Within Boltzmann equation in r2SCAN, Mo₄SiO₈ (space group F4̄3m) (temperature: 300) is found to have a mean lattice thermal conductivity at 300 K by the Boltzmann equation in r2SCAN of 31.25 W/(m K), a lattice thermal conductivity in its worst direction at 300 K by the Boltzmann equation in r2SCAN of 31.25 W/(m K), a ratio of the best direction's lattice thermal conductivity to the worst's at 300 K by the Boltzmann equation in r2SCAN of 1.00, a mean width of the phonons, as a share of their frequency, at 300 K by the Boltzmann equation in r2SCAN of 0.60 % and a share of the lattice thermal conductivity that is tunnelling between modes at 300 K by the Boltzmann equation in r2SCAN of 0.90 %.